With PBE0, we obtain for GeSi2O6 in C2, No. 5 a cell volume V (18 atoms) of 239.6 Å³ and a volume per atom of 13.31 Å³. Calculations on TaAg intermetallic in Cmmm, No. 65 with DFT-PBE yield a cell volume V of 71.42 Å³ and a number of formula units Z of 2. With r²SCAN+rVV10, we obtain for KLiZnS2 (potassium lithium zinc sulfide) in I-4m2, No. 119 a cell volume V of 200.6 Å³ and a number of formula units Z of 2. With DFT (r2SCAN), we obtain for GdBi2O4At in P4/mmm, No. 123 a cell volume V (Z = 1) of 153.8 Å³. With PET-MAD-S 1.6+D3(BJ) (machine-learned potential), we obtain for AlTe (aluminum telluride) in C2/m, No. 12 a cell volume V (8 atoms) of 250.3 Å³. With MACE-MPA-0 (machine-learned potential), we obtain for La2ZrRuAs2O2 in P-4m2 a cell volume V (8 atoms) of 153.1 Å³ and a volume per atom of 19.14 Å³. With DFT (r2SCAN), we obtain for CaC2-type CeC2 a cell volume V (6 atoms) of 92.94 Å³. Calculations on Sr2CaPtO6 (strontium calcium platinum oxide) in P21/c, No. 14 with DFT (r2SCAN) yield a cell volume V (Z = 2) of 276.2 Å³ and a volume per atom of 13.81 Å³. Calculations on D024 ZrPd3 in P63/mmc, No. 194 with PBE+D3 yield a cell volume V (16 atoms) of 251.8 Å³. Calculations on Ti2TaCd intermetallic in Fm-3m, No. 225 with rVV10 yield a cell volume V of 287.7 Å³ and a number of formula units Z of 4. Calculations on Na2ZnO2 (sodium zinc oxide) in P21/c, No. 14 with DFT (r2SCAN) yield a cell volume V of 252.0 Å³ and a number of atoms in the cell of 20. With r²SCAN+rVV10, we obtain for Pb4SeCl6 in Cm, No. 8 a cell volume V (Z = 2) of 587.2 Å³.